- rhombohedral Al3MoO6 (space group R3, rhombohedral), temperature: 300, grain: 20: Boltzmann equation in PET-OMat, on a structure that the potential relaxed and DFT didn't relative weight of the Wigner coherence term in κ_lat at 300 K (BTE with an ML interatomic potential) 3.43 %, relative weight of the four-phonon channel in the scattering of phonons that carry heat, from MLIP-based Boltzmann transport at 300 K 3.4 %, phonon mean free path at 50% cumulative lattice thermal conductivity at 300 K (BTE, machine-learning potential) 48.1 nm, MLIP lattice thermal conductivity in the a direction at 300 K from the phonon BTE 12.11 W/m·K, κ_lat along the b axis at 300 K from the phonon Boltzmann equation with a machine-learned potential 12.11 W/m·K, MLIP-based BTE lattice thermal conductivity along c at 300 K 11.34 W/m·K
- tetragonal LiCu2VSe4 (space group P-42m, tetragonal), temperature: 300: Boltzmann equation in PET-MAD, on a structure that the potential relaxed and DFT didn't relative weight of the Wigner coherence term in κ_lat at 300 K (BTE with an ML interatomic potential) 1.03 %, relative weight of the four-phonon channel in the scattering of phonons that carry heat, from MLIP-based Boltzmann transport at 300 K 18.2 %, phonon mean free path at 50% cumulative lattice thermal conductivity at 300 K (BTE, machine-learning potential) 63.5 nm, MLIP lattice thermal conductivity in the a direction at 300 K from the phonon BTE 7.02 W/m·K, κ_lat along the b axis at 300 K from the phonon Boltzmann equation with a machine-learned potential 7.02 W/m·K, MLIP-based BTE lattice thermal conductivity along c at 300 K 2.22 W/m·K